CuPd6Zr [#123] by r2SCAN -> reflectance (450 nm) 61 %, reflectance (550 nm) 57 %, reflectance (633 nm) 55 %, reflectance (650 nm) 53 %
InAuCs2H6 [#8] by PET-OMat-S (machine-learned potential) -> bulk modulus 7 GPa
Cu2AgPS4 [#121], native Ag interstitial (Ag_{i}) by r2SCAN with HSE06 band edges (remark: further charges may be stable) -> zero phonon line (hole capture at charge -1) 1.79 eV, relaxation energy (hole capture at charge -1) 0.28 eV, mean phonon energy (hole capture at charge -1) 22 meV, classical barrier to nonradiative capture (hole capture at charge -1) 2.06 eV, emission peak if radiative (hole capture at charge -1) 1.51 eV, emission width at 300 K (hole capture at charge -1) 0.29 eV
ZnCdMgTe3 [#160] by PET-OMAD-S (machine-learned potential) -> formation energy -0.52 eV/atom
Ti4GeSi7 [P-1], (110) surface, ending in TiGe over Si by r2SCAN -> work function 4.47 eV
Cs2AgRhH6 [P-3m1] by G0W0+BSE -> energy of the lowest bright exciton 3.868 eV, refractive index at 589 nm with excitons 1.965
ordered W0.75Mo0.25 [#123] by r2SCAN -> unscreened plasma energy of free electrons 7.44 eV, lowest plasmon 15.70 eV, sunlight absorbed by an opaque piece 37 %, daylight through a 10 nm film 17 %, width of hyperbolic range 0.00 eV, mean interband ε2 from 800 to 2500 nm 24
Sn4AuK3 [#59], absolute temperature 300 K by r2SCAN -> lattice thermal conductivity (a) 0.39 W/(m K), lattice thermal conductivity (b) 0.39 W/(m K), lattice thermal conductivity (c) 1.1 W/(m K)
ZnGaInO4 [#10], Li–vacancy complex (Li_{Zn}–Vac_{Ga}), atomically ordered alloy by HSE06 (remark: the host may rearrange around Li_Zn–v_Ga(+1); Li_Zn–v_Ga can rearrange into a lower defect; another spin is within 0.1 eV) -> net spin moment (charge +1) 1 μB
Cr2CaO4 [#62], absolute temperature 600 K by r2SCAN+U -> cubic forces at classical thermal displacements percent of harmonic 19, four phonon percent of heat carrying phonons scattering 6, tunnelling percent of conductivity 8
BeZnTe2 [#122] by r2SCAN+rVV10 and r2SCAN -> largest longitudinal e 0.12 C/m², largest longitudinal d 1.5 pC/N, largest shear d 3.0 pC/N, size of hydrostatic d 0.0 pC/N, largest longitudinal g 17.6 mV m/N, largest thickness coupling k2 0.2 %
antifluorite Mg2C, neutral Mg vacancy defect (Vac_{Mg}), Mg-rich regime by r2SCAN -> formation energy 1.63 eV